First-principles data

HSE06 predicts that the (100) surface plane of TaAu₃Te₄ in P-43m (outermost layer a half-occupied layer of Au, subsurface 2 Te, from the bulk band edges) has a surface ionisation energy of 4.7 eV.

r2SCAN predicts that V6CrRu in Cmmm (remark: metallic, and in good metals electrons carry most of the heat) has a bulk/shear modulus ratio of 5.03, a speed of sound (longitudinal) of 6.21 km/s, a vt of 2.46 km/s, a vm of 2.79 km/s, a characteristic Debye temperature Θ of 354 K and a minimum phonon thermal conductivity of 1.1 W/mK.

r2SCAN gives Ga₂Ti₇ in P-3m1 a Ti–Ga nearest-neighbor distance of 2.62 Å and a nearest-neighbour Ti–Ti distance of 2.64 Å.

HSE06 gives a Vac(N) center in ZnBa₂N₂ in I4/mmm (remark: further charges may be stable) an E(+/0) - E_VBM of 1.26 eV and an E_CBM - E(+/0) of 0.01 eV.

r2SCAN predicts that Cu₂BaGe₂O₇ in Pnma has a heat of formation of -1.8 eV/atom.

HSE06 gives LiV6O13 in C2/m a magnitude of the largest V magnetic moment within atomic spheres of 0.84 μ_B.

r2SCAN gives the (10-17) surface plane of Ca₂Sr₂KN₂ClF₂ in R3m a surface energy σ of 0.5 J/m².

r2SCAN+rVV10 gives WTaSe₄ in Pm a mean atomic volume of 21 Å³ per atom.

DD-RSH-CAM predicts that an Oᵢ center in Ba₃V₂O₁₈P₄ in P-1 has an E(2+/+) - E_VBM of 1.36 eV, an E_CBM - E(2+/+) of 3.95 eV, an E(+/0) - E_VBM of 2.80 eV, an E_CBM - E(+/0) of 2.51 eV, an E(0/2-) - E_VBM of 3.74 eV and an E_CBM - E(0/2-) of 1.57 eV.

PBEsol predicts that ZrSn2 in I4/mcm has a mean atomic volume of 25 Å³ per atom.

r2SCAN+rVV10 gives C₁₆H₂₆Cl₂N₄O₄Pt in P-1 a Vzz at the Cl nucleus of 29.1 ×10²¹ V/m², an EFG asymmetry parameter η at the Cl site of 0.01, an absolute value of eQV_zz/h at the chlorine nucleus of 57.5 MHz and a frequency of the uppermost Cl NQR line of 28.7 MHz.

r2SCAN gives NiSnS in Pca21 an ε′(633 nm) of 12 and an imaginary part of the dielectric function at 633 nm of 29.

r2SCAN predicts that BiCuO3 in P21/c has a second-order elastic constant C44 of 31.0 GPa, a second-order elastic constant C55 of 38.4 GPa, a second-order elastic constant C66 of 41.3 GPa, a second-order elastic constant C15 of 14.4 GPa, a second-order elastic constant C25 of -10.2 GPa and a second-order elastic constant C35 of 19.6 GPa.

r2SCAN+rVV10 predicts that tetragonal MgSiAs₂(100) deposited on hexagonal MoTe₂(0001) has a work of separation W_sep of 0.385 J/m², a shortest film–substrate distance of 3.05 Å and an interface dipole barrier of 0.173 eV.

WC gives Ni₆Pd₂Mn in C2/m a density of electronic states g(E) within roughly 0.2 eV on either side of the Fermi level of 1.280 states/eV per atom, a spin polarization near EF of -61.18 % and a highest spin magnetic moment among all atomic sites of 3.462 μ_B.

HSE06 predicts that zinc-blende GaN (shear strain of +1.2% between the [110] and [001] directions) has a computed band gap Eg of 3.0 eV. In experiments on unstrained GaN (zincblende, F-43m), the band gap is 3.3 eV (0 K).

r2SCAN with spin–orbit coupling predicts that conduction electrons in CrMgSr₂N₄ in Pmmn (remark: The undoped crystal's own electrons and holes change the coefficient by 10 μV/K or more up to 10¹⁸ per cm³ at 900 K, and the second set's often at heavier doping and lower temperature too. Those values hang on the gap, and on giving electrons and holes the same relaxation time. r2SCAN usually makes a gap too narrow. HSE06 gives these bands a gap of 1.97 eV) has a thermopower at 600 K for a doping level of 1e+18 cm⁻³ of -657 μV/K, a thermopower at 600 K for a doping level of 1e+19 cm⁻³ of -459 μV/K, a thermopower at 600 K for a doping level of 1e+20 cm⁻³ of -263 μV/K and a thermopower at 600 K for a doping level of 1e+21 cm⁻³ of -85 μV/K.

r2SCAN predicts that the (10-2) surface plane of La₃AsO₃ in C2/m (outermost layer LaO₃, subsurface La) has an outward relaxation of surface La atoms relative to the slab center of -0.24 Å.

PET-OMAD-S (machine-learned potential) gives Ag₃ScMg₂ in P4/mmm a highest zone-center phonon frequency of the computed cell of 241.9 cm-1.

r2SCAN gives V3WMn2 in P4/mmm a Fermi-level DOS including spin-orbit effects of 0.38 per eV per atom and a cohesive energy with SOC of 4.80 eV/atom.

r2SCAN gives ordered W₀.₅Mo₀.₅Pt in P4/mmm a mean atomic volume of 15 Å³ per atom.

r2SCAN gives AlInZn in P2₁/m a Vzz at the Zn nucleus of -3.55 ×10²¹ V/m², an EFG asymmetry parameter η at the Zn site of 0.52, an absolute value of eQV_zz/h at the zinc nucleus of 10.5 MHz, a frequency of the uppermost Zn NQR line of 3.00 MHz, a Vzz at the In nucleus of 6.23 ×10²¹ V/m² and an EFG asymmetry parameter η at the In site of 0.82.

r2SCAN predicts that Sn₂Pd₂La in P4/nmm has a Fermi-level DOS including spin-orbit effects of 0.53 per eV per atom.

r2SCAN gives Ga₃Pd₄ in R-3 a DOS at the Fermi level of 0.31 per eV per atom.

r2SCAN+rVV10 gives Bi₅YLa₃ in P6₃/mcm an absorption cross section per unit volume of a small sphere in water from 400 to 700 nm of 13 μm²/μm³ and an absorption cross section per unit volume of a small sphere in water from 700 to 1350 nm of 5.1 μm²/μm³.

r2SCAN gives In₃RhLa₈ in P6₃mc a Vzz at the Rh nucleus of -0.43 ×10²¹ V/m², an EFG asymmetry parameter η at the Rh site of 0.00, a Vzz at the In nucleus of -3.08 ×10²¹ V/m², an EFG asymmetry parameter η at the In site of 0.37, an absolute value of eQV_zz/h at the indium nucleus of 57.6 MHz and a frequency of the uppermost In NQR line of 9.49 MHz.

r2SCAN+U predicts that NiMnAsO6 in P-31c has an avg. Bader charge (Ni) of 1.48 e, an avg. Bader charge (Mn) of 2.03 e, an avg. Bader charge (As) of 2.90 e and an avg. Bader charge (O) of -1.07 e.

r2SCAN+rVV10 predicts that BiYS in P4/nmm has a L* of 71, an a* value of 18, a colour coordinate b* of 12 and a CIELAB chroma C* of 21.

r2SCAN gives PdY₃ in Cmcm a magnetic moment of 0.0 μB/atom.

r2SCAN predicts that hexagonal GaYO₃ in P6₃cm has a wavenumber of the most intense Raman band of 663 cm-1, a percentage contribution of the strongest mode to the total integrated Raman intensity of 22, a scattering efficiency of the strongest Raman line of 36 ×10⁻⁹ per cm per sr, a Raman efficiency (total) of 160 ×10⁻⁹ per cm per sr and an average electronic dielectric constant of 3.90.

r2SCAN+rVV10 gives InPa₂Sb₃ in P-4m2 a Vzz at the In nucleus of -19.2 ×10²¹ V/m², an EFG asymmetry parameter η at the In site of 0.00, an absolute value of eQV_zz/h at the indium nucleus of 358 MHz and a frequency of the uppermost In NQR line of 59.7 MHz.

r2SCAN+rVV10 gives clinohedrite (CaZnSiO₄·H₂O) a compression modulus of 100 GPa.